| Compound | Space group | Case | Method | Remark | Result |
|---|---|---|---|---|---|
| KGaSnS4 | I-4 | -0.75% biaxial strain in the (001) plane | PBEsol | - | lowest ω$_{opt}$(Γ) (< 0 if imaginary) 65.65 cm⁻¹; mean electronic dielectric constant ε$_∞$ 4.906; polarization-averaged long-wavelength refractive index 2.215; n$_e$ − n$_o$ -0.047 |
| Ca$_2$Au$_3$ | Cmcm | - | r2SCAN | - | interband contribution to ε$_2$ at 3 eV 7.9; interband contribution to ε$_2$ at 5 eV 4.8 |
| hexagonal LiPd(0001)/rhombohedral Bi$_2$Se$_3$(0001) junction | - | - | r2SCAN+rVV10 | this method failed a lab check: work of separation | ideal work of separation (W$_{sep}$) 1.32 J/m2 |
| MgPd$_6$Cu$_5$ | Immm | - | r2SCAN | - | average interband contribution to Im(ε) in the 800–2500 nm range 23 |
| strontium titanate | P4mm | interstitial Sr (Sr$_{i}$) | r2SCAN with HSE06 band edges | further charges may be stable; By its imaginary polar vibration the perfect crystal would distort at 0 K, and these numbers are for the undistorted form | (2+/+) charge transition level above the VBM 3.35 eV; (2+/+) charge transition level below the CBM 0.00 eV; (+/0) charge transition level above the VBM 3.36 eV; (+/0) charge transition level below the CBM 0.00 eV |
| RbBa2Ni2F11 | I4/mmm | - | r2SCAN+U | - | AFM ordering temperature (T$_N$) 8.5 K; T$_{MFA}$ 211 K; Curie-Weiss temperature θ$_{CW}$ -199 K; energy span of the magnon dispersion 36 meV; maximum magnon velocity 21 km s⁻¹; minimum spin-wave velocity 7.7 km s⁻¹ |
| K$_3$NiH$_5$ | P4/mbm | - | r2SCAN | - | energy spacing of the two uppermost valence bands 0.00 eV |
| TaNiAu | C2/m | - | r2SCAN | - | compression modulus 213 GPa |
| C$_{16}$H$_{22}$ORu | P$\bar{1}$ | - | r2SCAN+rVV10 | - | electron DOS mass m$_{de}$ 3.3 m_e; conduction band effective density of states N$_c$ at 300 K 1.5e+20 cm^-3; gap to the next-higher conduction band 0.13 eV; valence-band hole effective mass 10 m_e; DOS effective mass m*$_{DOS}$ (holes) 7.7 m_e; 300 K effective density of valence-band states N$_V$ 5.3e+20 cm^-3 |
| Ti$_{12}$CO$_3$N$_2$ | Cmm2 | - | LDA | - | DOS within ~0.4 eV of E$_F$ 0.568 states/eV per atom |
| La$_5$GeSi$_2$ | I4/mcm | - | r2SCAN | - | average Bader charge of La 1.04 e; average Bader charge of Ge -1.96 e; average Bader charge of Si -1.62 e |
| PdTaF$_6$ | I4/mmm | - | r2SCAN | - | VBM offset between the two spin channels 0.64 eV; spin splitting between the conduction band edges 1.31 eV |
| BGGSe | C2/c | - | r2SCAN+rVV10 | - | electron band mass 0.84 m_e |
| Hf4AuInN2 | P-6m2 | - | r2SCAN | - | second-order elastic constant C$_{11}$ 297 GPa; second-order elastic constant C$_{12}$ 93.0 GPa; second-order elastic constant C$_{13}$ 117 GPa; second-order elastic constant C$_{33}$ 299 GPa; second-order elastic constant C$_{44}$ 96.9 GPa |
| Y4As3S | I4/mmm | - | r2SCAN | - | modulus of rigidity (G) 60.0 GPa; Young's modulus E 146 GPa; Poisson's coefficient ν 0.22; volumetric mass density 5.34 g/cm3; K 86.0 GPa; A^U 0.53 |
| InPS$_4$ | I$\bar{4}$ | S antisite on the In site (S$_{In}$) | DD-RSH-CAM | - | (0/-) charge transition level above the VBM 1.44 eV; (0/-) charge transition level below the CBM 2.73 eV |
| monoclinic ZrO$_2$(110)/grossite CaAl$_4$O$_7$(110) junction | - | - | r2SCAN+rVV10 | - | ideal work of separation (W$_{sep}$) 2.39 J/m2; closest atomic contact across the interface 1.73 Å; dipole-induced potential shift at the interface 0.0852 eV |
| Sr3FeRhO7 | I4mm | - | r2SCAN+U | - | enthalpy of formation -2.26 eV/atom |
| HfTaC$_2$ | R$\bar{3}$m | (10$\bar{1}$0) in-plane biaxial strain of -3% | rev-vdW-DF2 | - | DOS within ~0.2 eV of E$_F$ 0.256 states/eV per atom; average band velocity magnitude at E$_F$ 7.675 10⁵ m/s; strain-induced change in total energy 44.48 meV per atom; average in-plane stress (tensile positive) -21.57 GPa |
| In2NdNi9 | No. 127 | - | r2SCAN | - | average Bader volume of Nd 18.0 Å3; average Bader volume of Ni 12.6 Å3; average Bader volume of In 16.3 Å3 |
| Ag$_2$CuZnCl$_6$ | P1 | - | r2SCAN | - | E above hull 48 meV per atom; E$_{coh}$ 2.74 eV/atom; volumetric mass density 3.93 g/cm3 |
| Co$_2$O$_3$F | Cmce | - | r2SCAN+U | - | second-order elastic constant C$_{11}$ 317 GPa; second-order elastic constant C$_{12}$ 127 GPa; second-order elastic constant C$_{13}$ 147 GPa; second-order elastic constant C$_{22}$ 445 GPa; second-order elastic constant C$_{23}$ 63.5 GPa; second-order elastic constant C$_{33}$ 307 GPa |
| TaCu$_2$Au$_3$ | P4/mmm | - | r2SCAN | - | interband contribution to ε$_2$ at 3 eV 11; interband contribution to ε$_2$ at 5 eV 6.6 |
| La$_2$Al$_3$Sn | Pmm2 | - | r2SCAN | - | DOS at the Fermi level 0.41 per eV per atom |